We ran r²SCAN on WC-type NbN and found that its luminous transmittance in daylight (200 nm film) is 0.0 %.